Calculated properties

In3As2Sb in No. 186 / r2SCAN (remark: metallic, and in good metals electrons carry most of the heat; the lattice part leaves out scattering by electrons, so may be too high) / minimum optical phonon frequency ω_min at the Γ point (imaginary modes negative): 24.62 cm-1 / mean phonon thermal conductivity κph at a temperature of 300 K: 11.53 W/(m K) / κph(300 K) perpendicular to the c axis: 12.54 W/(m K) / c-axis component of the lattice thermal conductivity tensor at 300 K: 9.505 W/(m K) / orientation-averaged phonon thermal conductivity at 300 K for isotopically pure material: 11.56 W/(m K)